Calculated properties

## lead zirconium oxide (PbZrO₃) (P4mm)
DFT (PBEsol) results
cell volume: 72.06 Å³
number of formula units Z: 1

## AuSiY (Cmc2₁)
DFT (LDA) results
remark: doubtful: it relaxed to a cell whose proportions differ from the given one's by over 8%
unit cell volume (12 atoms): 230.7 Å³

## GaAlAsSb (Pmm2)
DFT (LDA) results
unit cell volume (4 atoms): 100.4 Å³
volume per atom: 25.09 Å³

## Ti2Zn3Ge (P63/mmc)
DFT (r2SCAN) results
conventional cell volume (12 atoms): 178.7 Å³

## Cd₆FNSiSn (F4̄3m)
hybrid DFT (HSE06) results
unit cell volume: 810.6 Å³
number of formula units Z: 4
volume per atom: 20.27 Å³

## ClH₃Li₄O₃ (P2₁/m)
MACE-MPA-0 (machine-learned potential) results
volume of the unit cell (Z = 2): 266.8 Å³

## Pt₂Se₃Zn (P3̄m1)
DFT (PBEsol) results
cell volume: 229.5 Å³
number of atoms in the cell: 12
volume per atom: 19.12 Å³

## Al₂Cr₂Cu₅FeO₁₀ (C2/m)
r²SCAN+U results
volume of the unit cell (40 atoms): 425.2 Å³
volume per atom: 10.63 Å³

## AlTiW₂ (Fm3̄m)
DFT (PBEsol) results
cell volume V (Z = 4): 243.8 Å³

## RhPd7 (Fm-3m)
MACE-MPA-0 (machine-learned potential) results
cell volume V (Z = 4): 489.1 Å³

## FMgRbS (P6₃mc)
r²SCAN+rVV10 results
unit cell volume: 184.9 Å³
number of formula units Z: 2

## Al₆CuIr₃ (P3m1)
DFT (r2SCAN) results
cell volume: 153.9 Å³
number of atoms in the cell: 10

## Mn2Ir4ZnGa (P4/mmm)
DFT (r2SCAN) results
volume of the conventional unit cell (Z = 1): 110.0 Å³

## Co₃Ge₂Hf₃Si (P6̄)
DFT (PBEsol) results
volume of the unit cell (Z = 1): 129.9 Å³

## Mg4Ag11Be (Cmcm)
DFT (r2SCAN) results
cell volume (128 atoms): 2179 Å³

## Al₂As₂Ga₅N₅ (Cm)
DFT (r2SCAN) results
cell volume V: 386.4 Å³
number of formula units Z: 2

## CdZn₇ (Fm3̄m)
BLYP results
volume of the unit cell: 568.7 Å³
number of formula units Z: 4

## As₂Ni₂Zr (I4/mmm)
DFT (r2SCAN) results
cell volume (Z = 2): 150.0 Å³
volume per atom: 15.00 Å³

## InNiSb (F4̄3m)
OFR2 results
volume of the unit cell: 237.1 Å³
number of atoms in the cell: 12

## wurtzite ZnSe (P63mc)
r²SCAN+D3(BJ) results
cell volume: 88.82 Å³
number of atoms in the cell: 4

## BaYLiSe3 (Cmcm)
DFT (PBEsol) results
conventional cell volume (Z = 4): 614.8 Å³

## Al₂B₂N₃P (Pmm2)
rev-vdW-DF2 results
cell volume: 100.3 Å³
number of formula units Z: 1

## Ba11In6O3 (I4/mcm)
r²SCAN+rVV10 results
cell volume: 2630 Å³
number of formula units Z: 4
volume per atom: 32.87 Å³

## calcium metaniobate (CaNb₂O₆) (Pbcn)
MS2 results
volume of the conventional unit cell (36 atoms): 452.2 Å³